First-principles data

| crystal | symmetry | method | result |
|---|---|---|---|
| trigonal Sr3Fe3TaSi2O14 | P321 | r2SCAN+U | minimum optical phonon frequency at q = 0 48 cm-1 |
| rhombohedral TiVN2 (titanium vanadium nitride) | R-3m | r²SCAN | minimum optical phonon frequency at q = 0 159 cm-1; highest Γ-point phonon frequency without LO–TO splitting 605 cm-1 |
| orthorhombic Rb2PtAs2 (rubidium platinum arsenide) | Cmcm | r2SCAN+rVV10 | minimum optical phonon frequency at q = 0 32 cm-1; max. Gamma-point phonon frequency (incl. LO/TO splitting) 291 cm-1 |